DFT results

LiAlC₂N₄ [C2/c] / r²SCAN / cell volume: 315.5 Å³ / number of formula units Z: 4
Ga₂Ni₂ScLa [P3̄m1] / PET-OMat-S (machine-learned potential) / cell volume V: 111.3 Å³ / number of atoms in the cell: 6
RuTiO4 [Cmmm] / GGA-PBE / unit cell volume: 129.5 Å³ / number of atoms in the cell: 12 / volume per atom: 10.79 Å³
Co₅Hf₄Mg [P4/mmm] / r²SCAN / volume of the unit cell (10 atoms): 156.0 Å³
AgCo₉ [Amm2] / PET-OMat-S (machine-learned potential) / cell volume: 230.9 Å³ / number of atoms in the cell: 20
Ti₉SiO₂₀ [Cmmm] / r²SCANh / unit cell volume (60 atoms): 602.4 Å³ / volume per atom: 10.04 Å³
Nb₄N₃ [Fmmm] / PET-OMat-S (machine-learned potential) / volume of the conventional unit cell: 341.7 Å³ / number of atoms in the cell: 28
FeYSi₂ [P2₁/m] / r²SCAN / volume of the conventional unit cell (8 atoms): 129.7 Å³
TaPO [P2₁/c] / r²SCAN / unit-cell volume: 172.9 Å³ / number of formula units Z: 4
ZnCd4Se5 [I-4] / LDA / unit cell volume: 531.1 Å³ / number of formula units Z: 2
SrGe₄O₉ [P321] / HSE / cell volume (Z = 3): 537.2 Å³ / volume per atom: 12.79 Å³
NiTaSi [R3̄m] / r²SCAN / cell volume (hexagonal axes, Z = 6): 270.2 Å³
Pt₂Fe₅Os [Cmmm] / GGA-PBE / unit-cell volume (16 atoms): 207.8 Å³
IrRh5Pt2Al8 [Fmmm] / PET-OMat-S (machine-learned potential) / unit cell volume: 887.4 Å³ / number of atoms in the cell: 64
Sb₂STe₂ [P2/m] / rev-vdW-DF2 / volume of the unit cell: 300.3 Å³ / number of formula units Z: 2
MnP-type NiSi [Pnma] / GGA-PBEsol / unit cell volume (Z = 4): 94.40 Å³
TaVP₂ [P3̄m1] / HSEsol / unit cell volume: 55.88 Å³ / number of formula units Z: 1 / volume per atom: 13.97 Å³
GaRhNbLi [F4̄3m] / MS1 / unit cell volume: 225.7 Å³ / number of atoms in the cell: 16
Fe6NiIr [P4/mmm] / r²SCAN / unit-cell volume (Z = 1): 97.36 Å³
Ga₃Sr₂ [Cmcm] / r²SCAN / unit-cell volume: 557.6 Å³ / number of formula units Z: 4
ZnBa₄ [I4/mmm] / GGA-PBEsol / unit cell volume (Z = 2): 470.9 Å³ / volume per atom: 47.09 Å³
Ca3Pd2As4 [C2/m] / r²SCAN+SOC / volume of the unit cell: 388.9 Å³ / number of formula units Z: 2
GaCuIrMg [F4̄3m] / revTPSS / unit-cell volume: 222.3 Å³ / number of formula units Z: 4
Ge2Si3 [R3m] / PET-OMat-S (machine-learned potential) / volume of the unit cell (hexagonal axes, 30 atoms): 648.4 Å³